Computed values

Within r2SCAN+rVV10, amorphous Al0.68Si0.32Ox (remark: a learned potential made the glass) is found to have a ρ of 2.85 g/cm^3. Hf2CPo (space group P63/mmc) was studied in r2SCAN meta-GGA, where its mass density equals 13.03 g/cm^3, its decomposition energy ΔEd (compound minus competing phases) equals 136 meV atom⁻¹, its atomisation energy per atom equals 6.32 eV/atom and its density of states at the Fermi energy equals 0.22 per eV per atom. Within r2SCAN+rVV10, amorphous Ta0.59Ti0.31Hf0.1Ox (remark: a learned potential made the glass) is found to have a ρ of 6.831 g/cm^3, an E-modulus of 102.435 GPa, a cation coordination number (mean) of 5.661, an avg. bond length of 1.968 Å and a per-atom formation energy of -3.159 eV/atom. AuTcZr2 (space group Fm-3m, #225) was studied in r2SCAN meta-GGA, where its mass density equals 10.56 g/cm^3, its decomposition energy ΔEd (compound minus competing phases) equals 114 meV atom⁻¹, its atomisation energy per atom equals 5.70 eV/atom and its density of states at the Fermi energy equals 0.82 per eV per atom. amorphous silicon boron zirconium oxynitride (Si0.85B0.08Zr0.07O1.042N0.612) was studied in r2SCAN+rVV10 (remark: a learned potential made the glass), where its ρ equals 2.711 g/cm^3, its E-modulus equals 109.765 GPa, its cation coordination number (mean) equals 3.991, its avg. bond length equals 1.700 Å and its per-atom formation energy equals -2.176 eV/atom. In2MgN2 (space group R-3m, #166) was studied in r2SCAN meta-GGA, where its mass density equals 6.43 g/cm^3, its decomposition energy ΔEd (compound minus competing phases) equals 12 meV atom⁻¹ and its atomisation energy per atom equals 3.57 eV/atom. Within r2SCAN meta-GGA, B2CaO4 (space group Cccm, #66) is found to have a mass density of 3.105 g/cm^3, a mean distance to the closest neighbouring atom of 1.611 Å, a length of lattice vector a of 4.041 Å, a b lattice parameter of 8.139 Å, a lattice constant c of 8.174 Å and a mean bond length between the O site and its 2 nearest neighbours of 1.483 Å. As measured, B2CaO4 (calciborite, Pccn) has a density of 2.87 g/cm³ (single crystal, X-ray density, X-ray diffraction). Within r2SCAN+rVV10, Zr2Te5 (space group P21/m) is found to have a mass density of 6.30 g/cm^3, a decomposition energy ΔEd (compound minus competing phases) of 9 meV atom⁻¹, an atomisation energy per atom of 4.42 eV/atom and a density of states at the Fermi energy of 0.04 per eV per atom. FeLa4O8 (space group Cmmm, #65) was studied in r2SCAN+U, where its mass density equals 6.73 g/cm^3. CsHf4Ni4Te10Y (space group Cm, #8) was studied in r2SCAN meta-GGA, where its mass density equals 5.56 g/cm^3, its decomposition energy ΔEd (compound minus competing phases) equals 38 meV atom⁻¹ and its atomisation energy per atom equals 4.53 eV/atom. KP3O8 (space group P-3) was studied in r2SCAN meta-GGA, where its mass density equals 2.90 g/cm^3, its decomposition energy ΔEd (compound minus competing phases) equals 11 meV atom⁻¹ and its atomisation energy per atom equals 5.06 eV/atom. Within r2SCAN+rVV10, amorphous Ga–Ge–Sb–Te (27 at.% Ga, 8 at.% Ge, 10 at.% Sb and 55 at.% Te) (remark: a learned potential made the glass) is found to have a ρ of 5.448 g/cm^3, an E-modulus of 26.915 GPa, a ⟨CN⟩ of 3.073, an avg. bond length of 2.705 Å and a per-atom formation energy of -0.171 eV/atom. Within r2SCAN meta-GGA, AlGa2N2P (space group Imm2, #44) is found to have a mass density of 4.547 g/cm^3, a mean distance to the closest neighbouring atom of 1.989 Å, a length of lattice vector a of 3.391 Å, a b lattice parameter of 10.14 Å, a lattice constant c of 4.789 Å and a mean bond length between the Ga site and its 3 nearest neighbours of 2.003 Å. Within DFT (PBEsol), Br2Mn (space group P4/nbm, #125) is found to have a mass density of 4.849 g/cm^3, a mean distance to the closest neighbouring atom of 2.562 Å, a length of lattice vector a of 6.747 Å, a lattice constant c of 6.462 Å and a mean bond length between the Br site and its 3 nearest neighbours of 2.754 Å. Experiment gives Br2Mn (CdI2 type, P-3m1) a density of 4.385 g/cm³ (298 K, pycnometry in toluene). Zr8Ge8Sb2AsTe5 (space group P4mm) was studied in r2SCAN meta-GGA, where its mass density equals 7.36 g/cm^3, its decomposition energy ΔEd (compound minus competing phases) equals 28 meV atom⁻¹, its atomisation energy per atom equals 4.80 eV/atom and its density of states at the Fermi energy equals 0.21 per eV per atom. CsNa2SbSe4 (space group I-42m, #121) was studied in r2SCAN+rVV10, where its mass density equals 3.89 g/cm^3, its decomposition energy ΔEd (compound minus competing phases) equals 9 meV atom⁻¹ and its atomisation energy per atom equals 3.02 eV/atom. Within r2SCAN meta-GGA, AlBe4Pt (space group F-43m, #216) is found to have a mass density of 7.24 g/cm^3, a decomposition energy ΔEd (compound minus competing phases) of 14 meV atom⁻¹, an atomisation energy per atom of 4.55 eV/atom and a density of states at the Fermi energy of 0.17 per eV per atom. SrMg8Ga4 (space group I4/mmm) was studied in r2SCAN meta-GGA, where its mass density equals 3.36 g/cm^3, its decomposition energy ΔEd (compound minus competing phases) equals 45 meV atom⁻¹, its atomisation energy per atom equals 2.25 eV/atom and its density of states at the Fermi energy equals 0.33 per eV per atom. amorphous Ni–Zr (78 at.% Ni and 22 at.% Zr) was studied in r2SCAN meta-GGA (remark: a learned potential made the glass), where its ρ equals 8.485 g/cm^3 and its per-atom formation energy equals -0.247 eV/atom. Al2CaS6Si (space group P1, #1) was studied in r2SCAN meta-GGA, where its mass density equals 2.26 g/cm^3, its decomposition energy ΔEd (compound minus competing phases) equals 84 meV atom⁻¹ and its atomisation energy per atom equals 4.46 eV/atom. Within r2SCAN meta-GGA, CdHoLiP2 (space group Pnma, #62) is found to have a mass density of 5.65 g/cm^3 and a decomposition energy ΔEd (compound minus competing phases) of 158 meV atom⁻¹. Within r2SCAN meta-GGA, Ca3Y2Te2SeS2 (space group R3m) is found to have a mass density of 4.43 g/cm^3, a decomposition energy ΔEd (compound minus competing phases) of 53 meV atom⁻¹, an atomisation energy per atom of 4.83 eV/atom and a density of states at the Fermi energy of 0.15 per eV per atom. P5ScTi4 (space group P63/mmc, #194) was studied in r2SCAN+rVV10, where its mass density equals 4.07 g/cm^3, its decomposition energy ΔEd (compound minus competing phases) equals 22 meV atom⁻¹, its atomisation energy per atom equals 5.55 eV/atom and its density of states at the Fermi energy equals 0.34 per eV per atom. BiCaSc (space group I4/mmm, #139) was studied in DFT (PBEsol), where its mass density equals 5.82 g/cm^3, its decomposition energy ΔEd (compound minus competing phases) equals 10 meV atom⁻¹ and its density of states at the Fermi energy equals 0.72 per eV per atom. Within r2SCAN meta-GGA, amorphous Ni76P14Ta10 (remark: a learned potential made the glass) is found to have a ρ of 9.78 g/cm^3. TeZr (space group R-3m, #166) was studied in r2SCAN meta-GGA, where its mass density equals 7.32 g/cm^3, its decomposition energy ΔEd (compound minus competing phases) equals 42 meV atom⁻¹, its atomisation energy per atom equals 4.98 eV/atom and its density of states at the Fermi energy equals 0.18 per eV per atom. Bi2NiO5 (space group C2/c, #15) was studied in r2SCAN+U+rVV10, where its mass density equals 8.19 g/cm^3 and its decomposition energy ΔEd (compound minus competing phases) equals 44 meV atom⁻¹. Within r2SCAN meta-GGA, Ba2In2SnN4 (space group P4/mmm) is found to have a mass density of 5.20 g/cm^3, a decomposition energy ΔEd (compound minus competing phases) of 155 meV atom⁻¹, an atomisation energy per atom of 3.82 eV/atom and a density of states at the Fermi energy of 0.50 per eV per atom. O5Sc2Sn (space group Cmcm, #63) was studied in r2SCAN meta-GGA, where its mass density equals 4.48 g/cm^3, its decomposition energy ΔEd (compound minus competing phases) equals 38 meV atom⁻¹ and its atomisation energy per atom equals 6.26 eV/atom. Within r2SCAN meta-GGA, Co2W (space group Cmcm, #63) is found to have a mass density of 14.07 g/cm^3, a mean distance to the closest neighbouring atom of 2.497 Å, a length of lattice vector a of 3.566 Å, a b lattice parameter of 11.08 Å, a lattice constant c of 3.606 Å and a mean bond length between the Co site and its 12 nearest neighbours of 2.556 Å. Te2V (space group P-6m2, #187) was studied in r2SCAN+rVV10, where its mass density equals 6.250 g/cm^3, its mean distance to the closest neighbouring atom equals 2.712 Å, its length of lattice vector a equals 3.609 Å, its lattice constant c equals 21.64 Å and its mean bond length between the V site and its 6 nearest neighbours equals 2.712 Å. GaAl4Sb5 (space group Imm2) was studied in r2SCAN+rVV10, where its mass density equals 4.50 g/cm^3, its decomposition energy ΔEd (compound minus competing phases) equals 1 meV atom⁻¹ and its atomisation energy per atom equals 3.43 eV/atom.